[LDA] tetragonal Ta3B2 (P4/mbm): volume of the unit cell (Z = 2) = 121.3 Å³, volume per atom = 12.13 Å³
[r2SCAN] YNi4Ge2 (P42/mnm): volume of the unit cell (14 atoms) = 194.9 Å³
[HSE12] orthorhombic Y2CoRu2 (Immm): volume of the unit cell (Z = 2) = 198.4 Å³
[PET-MAD-S 1.6 (machine-learned potential)] orthorhombic TaRh (Cmmm): volume of the unit cell = 125.4 Å³, number of atoms in the cell = 8, volume per atom = 15.68 Å³
[r2SCAN] Ca8Mg2Rh (C2/m): volume of the unit cell (22 atoms) = 744.9 Å³
[LDA] HfTiI8 (P2): volume of the unit cell = 356.8 Å³, number of atoms in the cell = 10
[r2SCAN] monoclinic CdSr4O5 (C2/m): volume of the unit cell (Z = 2) = 327.4 Å³, volume per atom = 16.37 Å³
[r2SCAN+rVV10] triclinic NH4NiWSe4 (P1): volume of the unit cell = 188.2 Å³, number of formula units Z = 1
[MACE-MPA-0 (machine-learned potential)] tetragonal BaCuSn3 (I4mm): volume of the unit cell (Z = 2) = 275.0 Å³
[PET-OMat-S (machine-learned potential)] orthorhombic Si2CGe (Pmn2_1): volume of the unit cell (Z = 2) = 120.6 Å³, volume per atom = 15.07 Å³
[PET-OMat-S (machine-learned potential)] triclinic NaAgHgGeSSe3 (P1): volume of the unit cell (Z = 1) = 220.8 Å³, volume per atom = 27.60 Å³
[r2SCAN+rVV10] Tl2CuBeCl6 (P-1): volume of the unit cell (Z = 2) = 487.8 Å³
[r2SCAN] rhombohedral GaAlSb2 (R3m): volume of the unit cell (hexagonal axes, 12 atoms) = 348.6 Å³
[LDA] tetragonal Cd5S4Se (I4/m): volume of the unit cell = 394.6 Å³, number of formula units Z = 2
[r2SCAN] orthorhombic CoNi (Pmma): volume of the unit cell (Z = 2) = 42.52 Å³
[PET-OMat-S (machine-learned potential)] trigonal CSn5 (P3m1): volume of the unit cell (Z = 1) = 178.1 Å³, volume per atom = 29.68 Å³